r2SCAN gives CdAlSbSe [R3m] a lowest ω_opt(Γ) (< 0 if imaginary) of 44.33 1/cm, a mean linear thermal expansivity at 300 K of 6.136 ppm/°C, a basal-plane linear expansion coefficient α_⊥ at 300 K of 6.004 ppm/°C, a CTE ∥ c at 300 K of 6.399 ppm/°C, a Grüneisen constant γ at 300 K of 0.730 and an isobaric heat capacity at 300 K of 93.76 J/(mol K).